Simulation summary

Cu2CaO2 (space group I41/amd), N substituting for O, 12.5% N | PBEsol+U | net spin magnetization integrated over the cell: 1 Bohr magnetons | maximum site-projected spin moment: 0.165 Bohr magnetons
Cd4S3Se (space group Pmm2, No. 25), manganese replacing cadmium (next to 4 S), substituted fraction x = 1/16 | r2SCAN | net spin magnetization integrated over the cell: 5 Bohr magnetons | maximum site-projected spin moment: 4.244 Bohr magnetons
Rh2O3(III)-type indium sesquioxide, neutral missing indium atom (site 1 of 2), 40-atom host supercell | r2SCAN | net spin magnetization integrated over the cell: 3 Bohr magnetons | maximum site-projected spin moment: 0.778 Bohr magnetons
Ge2SiN4 (space group Cc), neutral N vacancy (site 3 of 4), 28-atom cell | PBE | net spin magnetization integrated over the cell: 0.993 Bohr magnetons | maximum site-projected spin moment: 0.147 Bohr magnetons
In2CS (space group P3m1), Ti substituting for In (3-fold site), under +1% of biaxial strain in the (0001) plane (on the ordered crystal's own axes), 12.5% Ti | PBEsol (remark: doubtful) | net spin magnetization integrated over the cell: 0.486 Bohr magnetons | maximum site-projected spin moment: 0.266 Bohr magnetons
wurtzite zinc monoselenide, iron replacing zinc, biaxial ε_∥ = +2% on (0001), 25% Fe | LDA | net spin magnetization integrated over the cell: 4 Bohr magnetons | maximum site-projected spin moment: 3.577 Bohr magnetons
CdZn3S4 (space group P3m1, No. 156), indium replacing cadmium, substituted fraction x = 1/4 | WC (remark: doubtful: the moment doesn't fit the electron count, so bands are partly filled on this k-mesh) | net spin magnetization integrated over the cell: 0.563 Bohr magnetons | maximum site-projected spin moment: 0.181 Bohr magnetons
NiGa2S4 (nickel thiogallate), manganese replacing gallium in a sheet, substituted fraction x = 1/8 | PBE (remark: not the ground state) | net spin magnetization integrated over the cell: 12 Bohr magnetons | maximum site-projected spin moment: 4.029 Bohr magnetons
HgMnTe2 (space group P-4m2), Al substituting for Hg, 1 in 8 | LDA (remark: doubtful) | net spin magnetization integrated over the cell: 0.000 Bohr magnetons | maximum site-projected spin moment: 4.334 Bohr magnetons
InGaAl2O6 (space group R3, No. 146), cadmium replacing gallium, substituted fraction x = 1/4 | PBEsol | net spin magnetization integrated over the cell: 1 Bohr magnetons | maximum site-projected spin moment: 0.106 Bohr magnetons
Rb2GeS3 (space group C2/m), Br substituting for S (site 1 of 3), 16.7% Br | rSCAN | net spin magnetization integrated over the cell: 1 Bohr magnetons | maximum site-projected spin moment: 0.176 Bohr magnetons
Si6CN7 (space group Pm, No. 6), middle dopant pair | LDA (remark: doubtful: the moment doesn't fit the electron count, so bands are partly filled on this k-mesh) | net spin magnetization integrated over the cell: 1.212 Bohr magnetons | maximum site-projected spin moment: 0.303 Bohr magnetons